Compound, Symmetry, Theory, Static refractive index n(0), High-frequency relative permittivity, Refractive index n (λ = 589 nm), Long-wavelength refractive-index anisotropy, Birefringence at a wavelength of 589 nm, Photon energy hν at the 1 per micron onset of direct absorption [eV]
monoclinic FeO5Rb6Zn, Cm, r2SCAN+U shifted to the HSE06 gap, 1.78, 3.15, 1.86, 0.029, 0.054, 2.43